First-principles data

| crystal | space group | method | result |
|---|---|---|---|
| Cu2O(AsO4) | Pc | r²SCAN | cell volume V (Z = 4) 393.9 Å³ |
| Sr6NiPt | P312 | r²SCAN | volume of the unit cell 334.7 Å³; number of formula units Z 1; volume per atom 41.84 Å³ |
| In5I4Cl | I4 | r2SCAN+rVV10 | cell volume V 730.6 Å³; number of atoms in the cell 20 |
| Sr2Ti2Sb2OF2 | I4/mmm | r²SCAN | unit cell volume (Z = 2) 355.2 Å³ |
| Rh3Zn | Pm-3m | r²SCAN | volume of the unit cell 54.56 Å³; number of formula units Z 1 |
| NaYSn2O6 | P4/mmm | GGA-PBEsol | unit-cell volume (10 atoms) 128.6 Å³ |
| tetragonal SrTiO3 | I4/mcm | WC | cell volume V (Z = 4) 237.0 Å³; volume per atom 11.85 Å³ |
| AuGeTeO6 | C2/c | r²SCAN | volume of the conventional unit cell (Z = 4) 442.1 Å³ |
| SnZnSeTe | R3m | GGA-PBEsol | conventional cell volume (hexagonal axes) 296.2 Å³; number of formula units Z 3 |
| RbKSe6 | C2/m | DFT-LDA | cell volume V 448.8 Å³; number of atoms in the cell 16; volume per atom 28.05 Å³ |
| Ba2Cu3As2O2 | I4/mmm | GGA-PBEsol | cell volume V (18 atoms) 319.4 Å³; volume per atom 17.74 Å³ |
| Ag4Hg2SiGeSe4Te4 | C2 | HSE | unit cell volume 936.6 Å³; number of atoms in the cell 32 |